Calculated properties

Q: What does PBEsol give for ThIrP (P-6m2, #187) (wavelength: 633, thickness: 10)?
A: The least plasma energy over polarisations is 3.18 eV, the ratio of the second-greatest to the greatest of the three principal plasma energies is 0.82, the reflectance at 633 nm is 46 %, the plasmonic quality −ε1/ε2 at 633 nm is 0.00, the lightness L* is 69 and the redness a* is 6.

Task: estimate the r²SCAN result for LiTl (Pm-3m, #221) (wavelength: 532, thickness: 10).
Answer: least plasma energy over polarisations 8.92 eV, ratio of the second-greatest to the greatest of the three principal plasma energies 1, reflectance at 532 nm 94 %, plasmonic quality −ε1/ε2 at 532 nm 6.86, lightness L* 97 and redness a* 0.00